DFT results

ScCr6Ge6 in Amm2 by DFT (r2SCAN) -> a-axis thermal pressure coefficient at 300 K 4.2 MPa/K, thermal pressure coefficient along the b axis at 300 K 4.5 MPa/K, ∂Pc/∂T at constant strain at 300 K 4.7 MPa/K
Cu2In2O5 in Pna21 by DFT (r2SCAN) -> a-axis thermal pressure coefficient at 300 K 2.5 MPa/K, thermal pressure coefficient along the b axis at 300 K 2.3 MPa/K, ∂Pc/∂T at constant strain at 300 K 2.9 MPa/K